DFT results

## L21 AlCo2Ta
PBEsol+DMFT results
electronic specific heat coefficient: 20.212 mJ/(mol K²)

## tetragonal Pd2NiMn (I4/mmm)
DFT-r2SCAN results
E_hull: 93 meV/atom
cohesion energy: 4.27 eV per atom
density of states at the Fermi level: 0.80 per eV per atom
γ_bare: 7.60 mJ/(mol K²)
density ρ: 9.81 g cm⁻³

## orthorhombic AlLaBaO4 (P2_12_12_1)
DFT-r2SCAN results
molar heat capacity at constant volume at 50 K: 30.8 J/(mol K)
molar heat capacity at constant volume at 100 K: 71.4 J/(mol K)
molar heat capacity at constant volume at 200 K: 115.5 J/(mol K)
molar heat capacity at constant volume at 298 K: 138.6 J/(mol K)
molar heat capacity at constant volume at 600 K: 163.1 J/(mol K)
molar heat capacity at constant volume at 1000 K: 170.1 J/(mol K)

## Co4Hf3V (Im-3m)
PBEsol+DMFT results
electronic specific heat coefficient: 81.84 mJ/(mol K²)

## cubic InRh2Mg (Fm-3m)
DFT-r2SCAN results
lowest optical-branch frequency at the BZ center (negative for an imaginary mode): 169.1 cm^-1
average linear thermal expansion coefficient at 300 K: 10.07 10⁻⁶/K
average Grüneisen parameter at 300 K: 1.877
molar heat capacity at constant pressure and 300 K: 95.56 J/(mol K)
S at 298.15 K: 126.16 J/(mol K)

## monoclinic Pd3MoV (C2/m)
DFT-r2SCAN results
E_hull: 100 meV/atom
cohesion energy: 4.64 eV per atom
density of states at the Fermi level: 0.81 per eV per atom
γ_bare: 9.55 mJ/(mol K²)
density ρ: 10.48 g cm⁻³

## triclinic GaCu2Pt4 (P1)
DFT-r2SCAN results
E_hull: 76 meV/atom
cohesion energy: 5.06 eV per atom
density of states at the Fermi level: 0.40 per eV per atom
γ_bare: 6.65 mJ/(mol K²)
density ρ: 16.34 g cm⁻³
formation energy E_f calculated with spin–orbit coupling (SOC): -0.275 eV per atom

## tetragonal SnMgCu2Te4 (P-42m)
r2SCAN+rVV10 results
E_hull: 35 meV/atom
cohesion energy: 3.29 eV per atom
density of states at the Fermi level: 0.08 per eV per atom
γ_bare: 1.52 mJ/(mol K²)
density ρ: 5.49 g cm⁻³
formation energy E_f calculated with spin–orbit coupling (SOC): -0.342 eV per atom

## CsCl-type ZnEr
DFT-r2SCAN results
E_hull: 0.0 meV/atom
density of states at the Fermi level: 0.85 per eV per atom
γ_bare: 4.00 mJ/(mol K²)
density ρ: 8.94 g cm⁻³

## glassy 52.1ZrO2–43.8HfO2–4.2La2O3 (mol%)
r2SCAN+rVV10 results
remark: a learned potential made the glass
phonon contribution to the entropy at 300 K: 2.41 k_B per atom
zero-point energy: 66.6 meV/atom

## tetragonal Al2MnTe4 (I-4)
r2SCAN+rVV10 results
vibrational entropy S_vib at T = 50 K: 47.6 J/(mol K)
vibrational entropy S_vib at T = 100 K: 112.0 J/(mol K)
vibrational entropy S_vib at T = 200 K: 205.1 J/(mol K)
vibrational entropy S_vib at T = 298 K: 268.8 J/(mol K)
vibrational entropy S_vib at T = 600 K: 386.4 J/(mol K)
vibrational entropy S_vib at T = 1000 K: 474.6 J/(mol K)

## Sr2Al2SiO7 (P21)
DFT-r2SCAN results
molar heat capacity at constant volume at 50 K: 31 J/(mol K)
molar heat capacity at constant volume at 100 K: 86 J/(mol K)
molar heat capacity at constant volume at 200 K: 162 J/(mol K)
molar heat capacity at constant volume at 298 K: 208 J/(mol K)
molar heat capacity at constant volume at 600 K: 266 J/(mol K)
molar heat capacity at constant volume at 1000 K: 287 J/(mol K)

## rhombohedral Sn2NbS6 (R-3)
PBEsol+DMFT results
electronic specific heat coefficient: 6.804 mJ/(mol K²)

## orthorhombic NbTa14Hf (Cmmm)
DFT-r2SCAN results
E_hull: 39 meV/atom
cohesion energy: 7.73 eV per atom
density of states at the Fermi level: 1.30 per eV per atom
γ_bare: 49.0 mJ/(mol K²)
density ρ: 15.96 g cm⁻³
formation energy E_f calculated with spin–orbit coupling (SOC): 0.030 eV per atom

## tetragonal In5ScY4 (P4/mmm)
DFT-r2SCAN results
E_hull: 24 meV/atom
cohesion energy: 3.83 eV per atom
density of states at the Fermi level: 0.47 per eV per atom
γ_bare: 11.2 mJ/(mol K²)
density ρ: 6.32 g cm⁻³

## monoclinic KBiNH3 (Cm)
DFT-r2SCAN results
E_hull: 12 meV/atom
cohesion energy: 2.87 eV per atom
density of states at the Fermi level: 0.13 per eV per atom
γ_bare: 1.86 mJ/(mol K²)
density ρ: 3.99 g cm⁻³
formation energy E_f calculated with spin–orbit coupling (SOC): -0.385 eV per atom